Ca2SeS (space group R-3m) by r2SCAN+rVV10 -> average volume per atom 24.2 A^3/atom
BaSrCa2P2O (space group I4mm), -0.5% uniaxial strain along [001] by HSE06 -> average volume per atom 24.5 A^3/atom
SrPbSe2 (space group P4/mmm) by r2SCAN+rVV10 -> average volume per atom 29.7 A^3/atom
Zr6Rh5Zn (space group Immm) by r2SCAN -> average volume per atom 17.9 A^3/atom
stannite Cu2ZnSiTe4 (space group I-42m), -1.2% biaxial strain in the (100) plane by HISS+SOC -> average volume per atom 26.3 A^3/atom
TaWC (space group Cm) by HISS -> average volume per atom 12.8 A^3/atom
ZrTaV4 (space group I-4m2) by PET-OMAD-S (machine-learned potential) -> average volume per atom 15.2 A^3/atom
Zr2NbPt (space group P4/mmm) by r2SCAN -> average volume per atom 19.0 A^3/atom